First-principles data

KMgAs in #129 / r2SCAN+rVV10 / EFG V_zz (K) 0.117 ×10²¹ V/m² / (V_xx − V_yy)/V_zz at the K site 0.00 / size of the K NMR quadrupolar coupling C_Q 0.171 MHz / frequency of the uppermost K NQR line 0.086 MHz / EFG V_zz (Mg) 0.56 ×10²¹ V/m² / (V_xx − V_yy)/V_zz at the Mg site 0.00
K2MgP2S6 in #14 / r2SCAN+rVV10 / EFG V_zz (K) -1.16 ×10²¹ V/m² / (V_xx − V_yy)/V_zz at the K site 0.26 / size of the K NMR quadrupolar coupling C_Q 1.69 MHz / frequency of the uppermost K NQR line 0.855 MHz / EFG V_zz (Mg) 0.51 ×10²¹ V/m² / (V_xx − V_yy)/V_zz at the Mg site 0.37
TlCaZnBr5 in C2/c / r2SCAN+rVV10 / EFG V_zz (Tl) 13.8 ×10²¹ V/m² / (V_xx − V_yy)/V_zz at the Tl site 0.27 / EFG V_zz (Ca) -2.63 ×10²¹ V/m² / (V_xx − V_yy)/V_zz at the Ca site 0.15 / size of the Ca NMR quadrupolar coupling C_Q 2.59 MHz / frequency of the uppermost Ca NQR line 0.554 MHz